Calculated properties

DFT-PBEsol run on rock-salt MnO (remark: not the ground state) finished: total magnetic moment per formula unit = 4.51 μB
HSEsol run on Na4HgS3 (Amm2) finished: total magnetic moment per formula unit = 0.00 μB
r2SCAN+rVV10 run on monoclinic bismuth tin selenide Bi2Sn3Se6 (C2/m, monoclinic) finished: total magnetic moment per formula unit = 0.00 μB
r2SCAN+D4 run on La2HPO2 (Imm2) finished: total magnetic moment per formula unit = 0.00 μB
DFT-PBEsol run on orthorhombic tungsten iron boride WFeB (Fmmm, orthorhombic) finished: total magnetic moment per formula unit = 0.00 μB
DFT-r2SCAN run on monoclinic Ca6Ti5GeO18 (P21/c, monoclinic) finished: total magnetic moment per formula unit = 0.00 μB
DFT-r2SCAN run on tetragonal Na11Te4F3 (I-4m2, tetragonal) finished: total magnetic moment per formula unit = 0.00 μB
PW91 run on orthorhombic Co3Pt3Al2 intermetallic (Fmmm, orthorhombic) (remark: another spin order may be lower) finished: total magnetic moment per formula unit = 4.65 μB